Crystal & Space group & Functional & Result \\
\hline
orthorhombic NaCr$_{3}$F$_{10}$ & No. 43 & PBE+U & unit cell volume (Z = 8) 1543 Å³ \\
La2CoPdGe2N2 & P-4m2 & PET-OMat-S (machine-learned potential) & unit cell volume (8 atoms) 135.6 Å³ \\
trigonal HgAgBrI & No. 156 & PBE+D3(BJ) & unit cell volume 355.0 Å³; number of atoms in the cell 12; volume per atom 29.58 Å³ \\
KSe3 & C2 & MACE-MPA-0+D3(BJ) (machine-learned potential) & unit cell volume (16 atoms) 481.8 Å³; volume per atom 30.12 Å³ \\
monoclinic Ga$_{3}$Al$_{2}$AsSb$_{4}$ & No. 8 & SevenNet-0 (machine-learned potential) & unit cell volume 573.5 Å³; number of formula units Z 2 \\
θ-CuGa$_{2}$ & No. 123 & r²SCAN & unit cell volume (3 atoms) 45.63 Å³ \\
rock-salt VC & - & r²SCAN & unit cell volume 71.41 Å³; number of formula units Z 4 \\
tetragonal CaSc$_{2}$Pd$_{2}$ & No. 127 & PET-MAD-S 1.6 (machine-learned potential) & unit cell volume (Z = 2) 211.7 Å³ \\
tetragonal TiZrO$_{4}$ & No. 115 & PBE & unit cell volume 65.19 Å³; number of formula units Z 1 \\
cubic LiCu$_{3}$ & No. 221 & PBEsol & unit cell volume 45.78 Å³; number of formula units Z 1 \\
tetragonal Sc$_{5}$Bi$_{4}$Se & No. 87 & PBEsol & unit cell volume 498.0 Å³; number of formula units Z 2 \\
rhombohedral CaPdLiZn & No. 160 & WC & unit cell volume (hexagonal axes) 239.6 Å³; number of atoms in the cell 12 \\
HfNb2CN2 & Imm2 & PET-MAD-S 1.6 (machine-learned potential) & unit cell volume (Z = 2) 135.9 Å³ \\
ZnSbTe & Pnma & r²SCAN & unit cell volume 364.6 Å³; number of atoms in the cell 12; volume per atom 30.38 Å³ \\
Cu2ZnTiS2Se2 & Aem2 & PBEsol & unit cell volume 637.0 Å³; number of atoms in the cell 32; volume per atom 19.91 Å³ \\
Zr3C2Te & R3m & r²SCAN & unit cell volume (hexagonal axes) 295.0 Å³; number of atoms in the cell 18 \\